zinc blende TeZn was studied in DFT (PBE), where its unit cell volume equals 236.1 Å³ and its number of formula units Z equals 4.
SrAlSiH in P3m1 was studied in r2SCAN+rVV10, where its unit cell volume (4 atoms) equals 75.76 Å³.
Within PET-MAD-S 1.6 (machine-learned potential), AsKMg2S in #119 is found to have a unit cell volume of 292.5 Å³ and a number of atoms in the cell of 10.
GaS2 in #21 was studied in r2SCAN+rVV10, where its unit cell volume equals 2246 Å³ and its number of atoms in the cell equals 96.
Within r2SCAN+U+rVV10, I6LiMnTi in #149 is found to have a unit cell volume (9 atoms) of 301.4 Å³.
GeSi2Sn in #156 was studied in DFT (PBE), where its unit cell volume equals 199.6 Å³, its number of formula units Z equals 2 and its volume per atom equals 24.94 Å³.
Cs2GeO2Se in #2 was studied in r2SCAN+rVV10, where its unit cell volume (12 atoms) equals 321.0 Å³.
Within DFT (PBEsol), CGe2Si in #156 is found to have a unit cell volume (Z = 2) of 127.6 Å³.
Within PET-OMat-S (machine-learned potential), Co7Ge6Zr4 in #229 is found to have a unit cell volume (Z = 2) of 490.6 Å³ and a volume per atom of 14.43 Å³.
Within DFT (r2SCAN), AlBBeO4 in #7 is found to have a unit cell volume (Z = 2) of 119.8 Å³.
Within DFT (r2SCAN), S5Sc6Si in #12 is found to have a unit cell volume (Z = 2) of 437.2 Å³.
Within DFT (r2SCAN), AuGe12P3Si16 in #1 is found to have a unit cell volume of 670.4 Å³ and a number of formula units Z of 1.